Calculated properties

formula	symmetry	system	theory	result
tetragonal BaCu₂O₂(100)/rhombohedral MgPSe₃(0001) stack	-	-	r2SCAN+rVV10 with HSE06 band edges	valence band offset (BaCu₂O₂ relative to MgPSe₃) 1.23 eV; conduction band offset (BaCu₂O₂ relative to MgPSe₃) 0.82 eV
Al₃V₂Hf₄C₃	C2/c	-	r2SCAN	computed fundamental gap including spin–orbit effects 0.00 eV
Sc₄Mg₃O₉	C2/m	-	PBEsol	computed band gap 2.98 eV
Ca2Pt3CuSn4	P-4m2	-	r2SCAN	unscreened free-carrier plasma energy ħω_p 4.86 eV; minimum unscreened ħω_p over polarizations 3.39 eV; ħω of the lowest plasmon 12.65 eV; plasmonic FOM (−Re ε/Im ε) at 633 nm 0.64; solar absorptance at zero transmittance 36 %; T_lum (film thickness 10 nm) 38 %
BaGe₂I₆	R3̄m	-	HISS	computed minimum vertical band gap 2.983 eV
TiCu₂K₂S₄	P4₂/mcm	-	r2SCAN with spin–orbit coupling	hole-band spin splitting 0.00 meV; valence-band spin-splitting coefficient α 0.00 eV Å; SOC-induced conduction-band spin splitting 0.00 meV; k-linear conduction-band spin-splitting coefficient 0.00 eV Å
RuBa₃O₇(100) surface	P4/mbm	outermost layer Ba, subsurface O	r2SCAN	electron work function 4.53 eV
P-3m1 MgBr2(0001) on R3m GeTe(11-20)	-	-	r2SCAN+rVV10 with HSE06 band edges	valence band offset (MgBr₂ relative to GeTe) -3.29 eV; conduction band offset (MgBr₂ relative to GeTe) 1.47 eV